DFT results

[r²SCAN+rVV10] C10H14CuN2O7S2 (P-1, #2): electric field gradient Vzz at Cu = -10.4 ×10²¹ V/m², copper electric field gradient (EFG) asymmetry parameter = 0.21, unsigned quadrupole coupling constant (QCC) of Cu = 55.1 MHz, Cu NQR frequency ν_NQR (highest line) = 27.7 MHz
[r²SCAN] magnesium boronitride (P6_3/mmc, #194), ε_[1-100] = +3%, uniaxial: mean lateral strain ε_lat = -0.876 %
[rVV10] HfSn2Te6 (P-3m1, #164), under biaxial strain of +2% in the (0001) plane, other dimensions fixed: frequency of the lowest Γ-point optical mode (negative values denote imaginary frequencies) = 10.49 1/cm
[LDA] As2Te2Se (Immm): ΔEf = 0.01 eV per atom